| compound | symmetry | functional | result |
|---|---|---|---|
| MoPt3 | Pmmn | vdW-DF | cell volume V (Z = 2) 128.9 Å³ |
| YbAgGe | P-62m | HSEsol | cell volume V 185.6 Å³; number of formula units Z 3 |
| SrPdO3 | Cmcm | r2SCAN | cell volume V (Z = 4) 245.2 Å³ |
| Cs2TlInF6 | Fm-3m | LDA | cell volume V 778.5 Å³; number of formula units Z 4 |